With PET-MAD-S 1.6 (machine-learned potential), we obtain for tetragonal B2AsSb [P-4m2] (+2.4% (001) biaxial strain) a minimum optical phonon frequency ω_min at the Γ point (imaginary modes negative) of 158.7 1/cm.